- orthorhombic AlErGe (Cmcm, orthorhombic): r²SCAN density of electronic states at εF 0.25 per eV per atom
- cubic HfPtRhZn (F-43m, cubic): r²SCAN density of electronic states at εF 0.66 per eV per atom
- tetragonal Ga₅YZn (P4/mmm, tetragonal): r²SCAN density of electronic states at εF 0.30 per eV per atom
- orthorhombic Ir₃Rh (Cmmm, orthorhombic): r²SCAN density of electronic states at εF 0.96 per eV per atom
- hexagonal PtSi₃Sr₂ (P6/mmm, hexagonal): r²SCAN density of electronic states at εF 0.41 per eV per atom
- tetragonal LaNPdSi (P4/nmm, tetragonal): r²SCAN density of electronic states at εF 0.41 per eV per atom
- monoclinic As₃Sr (C2/m, monoclinic): r²SCAN+rVV10 density of electronic states at εF 0.059 per eV per atom
- monoclinic Ga₃IrY₂ (Cm, monoclinic): r²SCAN density of electronic states at εF 0.56 per eV per atom